DFT results

formula; space group; theory; result
In2AlSb3; P3m1, No. 156; DFT (LDA); "cell volume 188.7 Å³; number of formula units Z 1"
TiAlBr6; R-3, No. 148; DFT-PBEsol; cell volume (hexagonal axes, Z = 3) 602.4 Å³
TiN; -; DFT-PBE; cell volume (Z = 4) 76.92 Å³
ordered Sn0.5Ge0.5; F-43m, No. 216; DFT-PBE; "cell volume 239.0 Å³; number of atoms in the cell 8; volume per atom 29.87 Å³"
Th2SnC6; P-3m1, No. 164; DFT-r2SCAN; cell volume (9 atoms) 140.0 Å³
B19 TiPt; -; r2SCAN0; "cell volume 60.96 Å³; number of formula units Z 2"
ScSb3Se4Te2; Cm, No. 8; r2SCAN+D3(BJ); "cell volume 579.4 Å³; number of formula units Z 2"
In3Sn; I4/mmm, No. 139; optB88-vdW; cell volume (8 atoms) 229.4 Å³
Fe2P-type Pd2Ge; -; optB86b-vdW; "cell volume 135.4 Å³; number of formula units Z 3"
CrVO4-type VPO4; Cmcm; r2SCAN+U+rVV10; "cell volume 254.6 Å³; number of formula units Z 4"
La2PdPt4Zn3; P-4m2, No. 115; DFT-r2SCAN; cell volume (10 atoms) 191.8 Å³
Zr7W6O30; P3, No. 143; vdW-DF3-opt1; "cell volume 594.7 Å³; number of formula units Z 1"
Pt2NiAl4; R-3m; vdW-DF3-opt2; "cell volume (hexagonal axes) 313.0 Å³; number of atoms in the cell 21"
ScNi5Al4; P4/mmm, No. 123; MACE-MPA-0 (machine-learned potential); cell volume (10 atoms) 127.5 Å³
Al2PAs; R3m; RPBE; "cell volume (hexagonal axes) 548.0 Å³; number of formula units Z 6; volume per atom 22.83 Å³"
YMnInO5; Pnma, No. 62; r2SCAN+U; "cell volume (64 atoms) 768.0 Å³; volume per atom 12.00 Å³"